DFT results

## monoclinic C13H8Cu2N3O4 (space group Cc, #9)
r²SCAN+rVV10 results
energy separation to the next valence band of the same spin: 0.00 eV

## monoclinic lithium gadolinium molybdenum oxide LiGd2MoO6 (space group C2/m, #12)
r²SCAN+U results
energy separation to the next valence band of the same spin: 1.73 eV